Q: What does HSE give for N incorporated on the O site (N_O) in amorphous Al2HfO5 (remark: this method missed its lab check; a learned potential made the glass)?
A: The standard deviation of the site distribution of vertical levels for the 0 to -1 transition, referenced to the valence band top is 0.29 eV and the standard deviation of the site distribution of vertical levels for the -1 to 0 transition, referenced to the valence band top is 0.41 eV.

Q: What does HSE give for Se incorporated on the Hf site (Se_Hf) in amorphous HfO2 (remark: this method missed its lab check; a learned potential made the glass; only 2 of 5 sites gave a value)?
A: The standard deviation of the site distribution of vertical levels for the +1 to +2 transition, referenced to the valence band top is 0.45 eV and the standard deviation of the site distribution of vertical levels for the 0 to -1 transition, referenced to the valence band top is 0.11 eV.

Task: estimate the HSE result for Ni in an interstitial position (Ni_i) in amorphous In2O3 (remark: this method missed its lab check; a learned potential made the glass; only 2 of 6 sites gave a value).
Answer: standard deviation of the site distribution of vertical levels for the +1 to +2 transition, referenced to the valence band top 0.00 eV

Q: What does HSE give for Se incorporated on the Si site (Se_Si) in amorphous SiO2 (remark: this method missed its lab check; a learned potential made the glass; HSE06 spreads holes too much in silica)?
A: The standard deviation of the site distribution of vertical levels for the +2 to +1 transition, referenced to the valence band top is 0.53 eV, the standard deviation of the site distribution of vertical levels for the +1 to 0 transition, referenced to the valence band top is 0.20 eV, the standard deviation of the site distribution of vertical levels for the 0 to +1 transition, referenced to the valence band top is 0.28 eV and the standard deviation of the site distribution of vertical levels for the -1 to 0 transition, referenced to the valence band top is 0.63 eV.

Q: What does HSE give for Yb incorporated on the Zr site (Yb_Zr) in amorphous ZrO2 (remark: this method missed its lab check; a learned potential made the glass)?
A: The standard deviation of the site distribution of vertical levels for the 0 to -1 transition, referenced to the valence band top is 0.37 eV and the standard deviation of the site distribution of vertical levels for the -2 to -1 transition, referenced to the valence band top is 0.22 eV.

Task: estimate the HSE result for Ce on La's site in amorphous La2Si2O7 (remark: this method missed its lab check; a learned potential made the glass).
Answer: standard deviation of the site distribution of vertical levels for the +1 to 0 transition, referenced to the valence band top 0.49 eV and standard deviation of the site distribution of vertical levels for the 0 to +1 transition, referenced to the valence band top 0.41 eV

Q: What does HSE give for interstitial Cu in amorphous AlN (remark: this method missed its lab check in oxides; a learned potential made the glass; only 3 of 6 sites gave a value)?
A: The standard deviation of the site distribution of vertical levels for the 0 to -1 transition, referenced to the valence band top is 0.60 eV.

Q: What does HSE give for Nb incorporated on the Si site (Nb_Si) in amorphous HfSiO4 (remark: this method missed its lab check; a learned potential made the glass; only 3 of 6 sites gave a value; often inside a band)?
A: The standard deviation of the site distribution of vertical levels for the 0 to -1 transition, referenced to the valence band top is 0.12 eV.

Q: What does HSE give for C incorporated on the Ta site (C_Ta) in amorphous Ta2O5 (remark: this method missed its lab check; a learned potential made the glass; only 3 of 6 sites gave a value)?
A: The standard deviation of the site distribution of vertical levels for the 0 to -1 transition, referenced to the valence band top is 0.82 eV and the standard deviation of the site distribution of vertical levels for the -3 to -2 transition, referenced to the valence band top is 0.57 eV.

Q: What does HSE give for Hf incorporated on the La site (Hf_La) in amorphous La2O3 (remark: this method missed its lab check; a learned potential made the glass; only 2 of 5 sites gave a value)?
A: The standard deviation of the site distribution of vertical levels for the 0 to +1 transition, referenced to the valence band top is 0.32 eV.

Task: estimate the HSE result for Rh on Ti's site in amorphous TiO2 (remark: this method missed its lab check; a learned potential made the glass; only 2 of 6 sites gave a value).
Answer: standard deviation of the site distribution of vertical levels for the -1 to -2 transition, referenced to the valence band top 0.09 eV and standard deviation of the site distribution of vertical levels for the -2 to -3 transition, referenced to the valence band top 0.16 eV

Q: What does HSE give for C incorporated on the O site (C_O) in amorphous SrTiO3 (remark: this method missed its lab check; a learned potential made the glass)?
A: The standard deviation of the site distribution of vertical levels for the -2 to -1 transition, referenced to the valence band top is 0.26 eV.